Simulation summary

Compound  Symmetry  System  Functional  Remark  E$_{surf}$ [J/m2]
Ga$_4$SiC$_4$  P6$_3$mc, hexagonal  (0001) facet  r²SCAN  -  0.5
Be2B3C2N7  P1  (072) surface  r2SCAN+rVV10  may be polar  2.8
Na$_3$Mn$_2$SbO$_6$  C2/m, monoclinic  (131) facet, terminated by O over Na$_3$Mn$_2$SbO$_4$  r2SCAN+U  -  0.8
LaPd$_2$Ge  Pnma, orthorhombic  (101) facet, terminated by La over La and Ge  r²SCAN  -  1.1
ZnInON  Pca2$_1$, orthorhombic  (010) facet  r²SCAN  -  0.9
GdAlO$_3$ perovskite  -  (100) facet  r²SCAN  -  1.8
RbPbNb$_3$WO$_{12}$  R3m, rhombohedral  (10$\bar{1}$1) facet  r²SCAN  -  0.6
GdZnIn  P63/mmc  (10-12) surface, ending in ZnIn over 2 Gd  r²SCAN  -  1.0
LiSeAsS  Cm, monoclinic  (010) facet, thickness t = 5.3 Å  GGA-PBEsol  -  0.2
Cs$_4$AgI$_3$  Im$\bar{3}$m, cubic  (211) facet  r²SCAN  -  0.1
BaAl$_2$Si$_2$  Cmcm, orthorhombic  (100) facet, terminated by BaAl$_2$Si$_2$ over BaAl$_2$Si$_2$  r²SCAN  -  0.8
KCa(CO$_3$)F  P$\bar{6}$m2, hexagonal  (10$\bar{1}$0) facet  r²SCAN  -  0.5
BaCuSbSe$_3$  P2$_1$/m, monoclinic  (010) facet, thickness t = 8.2 Å  MACE-MPA-0 (machine-learned potential)  -  0.3
Bi$_2$Se  P$\bar{3}$m1, trigonal  (0001) facet  r2SCAN+rVV10  -  0.2
La2UTc2  C2/c  (20-1) surface  r2SCAN+rVV10  -  1.3
Sr$_2$Ca$_2$In$_2$N  I4$_1$/amd, tetragonal  (110) facet, thickness t = 5.5 Å  r²SCAN  -  0.9
In2Ga2PSb3  R-3m  (11-20) surface, 9.9 Å film  r²SCAN  -  0.5
LaVO$_4$  P2$_1$/c, monoclinic  (110) facet  r²SCAN  -  0.5
CoSn-type RhPb  -  (0001) facet, terminated by a half-occupied layer of Pb over Rh$_3$Pb  r²SCAN  -  0.9
Zr$_5$AlPb$_2$  I4/mcm, tetragonal  (100) facet  r²SCAN  -  1.4
La$_5$Si$_3$  P6$_3$/mcm, hexagonal  (11$\bar{2}$2) facet  r²SCAN  -  0.9
Mg5ZnSn6Sb12  P1  (3-11) surface  r²SCAN  -  0.5
Cu$_2$MgSnTe$_4$  I$\bar{4}$2m, tetragonal  (101) facet  r2SCAN+rVV10  -  0.5
ZrNi2Be3  P6/mmm  (11-21) surface  r2SCAN+rVV10  -  2.7
TiNb$_2$Mo  Fm$\bar{3}$m, cubic  (110) facet, thickness t = 11.3 Å  PET-OMAD-S (machine-learned potential)  -  2.2
Rb$_8$WMo$_8$Sb$_6$TeO$_{48}$  P1, triclinic  (1$\bar{1}$1) facet  r²SCAN  perhaps lowered by a distortion  0.7
AuCu2  I41/amd  (001) surface, 5.7 Å film  HISS  doubtful: it includes the strain energy of another functional's geometry  1.1
FeB4O7  P21/m  (100) surface, ending in BO over 3 O  r2SCAN+U  -  0.5
Hf3Zr3O10Se2  Pc  (010) surface  r2SCAN+rVV10  -  1.7
Sr$_5$Mg  P$\bar{6}$2m, hexagonal  (10$\bar{1}$0) facet, thickness t = 6.1 Å  TM  doubtful: it includes the strain energy of another functional's geometry  0.5
KAuO  I4/mmm, tetragonal  (001) facet  r²SCAN  -  0.3
Zr2Si  I4/mcm  (103) surface  r²SCAN  -  2.2